Calculations on KO4H4F (Pbca) with r²SCAN yield a hole effective mass along a of 15 mₑ. With r2SCAN+rVV10, we obtain for Im-3m Cr(110) on F-43m CdS(110) a shortest nearest-neighbour distance across the interface of 2.38 Å and an interface dipole of 0.530 eV. Calculations on BaGa2Se2S2 (Cccm, orthorhombic) with r2SCAN+rVV10 yield a square root of the per-axis mean-square displacement (MSD) of Ba at 298 K of 0.121 Å, a square root of the per-axis mean-square displacement (MSD) of Ga at 298 K of 0.108 Å, a square root of the per-axis mean-square displacement (MSD) of Se at 298 K of 0.109 Å and a square root of the per-axis mean-square displacement (MSD) of S at 298 K of 0.113 Å. With r2SCAN+rVV10, we obtain for AlSn3Sb3 (Pnma) a net spin moment of 0.00 μB per atom. With r2SCAN with HSE06 band edges, we obtain for a Co dopant on a Mg site (Co(Mg)) in SrMg3SiN4 (I41/a, tetragonal) (16f site at (0.02, 0.41, 0.56), most favorable growth conditions for the defect) a formation energy at the VBM for charge state +3 of -0.32 eV, a formation energy at the VBM for charge state +2 of -0.35 eV, a formation energy at the VBM for charge state +1 of 0.02 eV, a formation energy at the VBM for charge state 0 of 1.33 eV, a formation energy at the VBM for charge state -1 of 4.00 eV and a formation energy at the VBM for charge state -2 of 7.48 eV. With r²SCAN, we obtain for Na4CuPt3O8 (C2/m, monoclinic) a hole eff. mass (b direction) of 3.4 mₑ, an effective mass of holes normal to the (100) plane of 3.6 mₑ and a c-axis hole mass m_h,c of 8.2 mₑ. Calculations on La3Mg9Ag2 (Immm, orthorhombic) with r²SCAN yield an average Bader volume of La of 29.9 Å3, an average Bader volume of Mg of 20.4 Å3 and an average Bader volume of Ag of 42.6 Å3. Calculations on Ti5Ge2Si2 (Cmce) with r²SCAN yield a g(E_F) of 0.67 per eV per atom. With r²SCAN, we obtain for U3Co3Sb4 (I-43d, cubic) a size of the Sb NMR quadrupolar coupling C_Q of 96.7 MHz and a highest pure quadrupole resonance frequency of antimony of 29.0 MHz. Calculations on Ba2AgAu2 (C2/m, monoclinic) with r²SCAN yield a zz component of the Ag electric-field-gradient tensor in its principal axis system of 10.2 ×10²¹ V/m² and a silver electric field gradient (EFG) asymmetry parameter of 0.04. With r²SCAN, we obtain for YPtB4 (I4/mmm) a resistivity–mean free path product along the worst axis of 34.7 ×10⁻¹⁶ Ω m². With r²SCAN, we obtain for LaCo2Ge2 (P4/nmm, tetragonal) a logarithmic derivative of the magnetic moment with respect to volume of 1.77 and a bulk modulus of 110 GPa.